Simulation summary

Rb2IClF6 in P1
functional: DFT (r2SCAN)
mean Bader charge on rubidium atoms: 0.91 e
mean Bader charge on iodine atoms: 3.10 e
mean Bader charge on chlorine atoms: -0.76 e
mean Bader charge on fluorine atoms: -0.69 e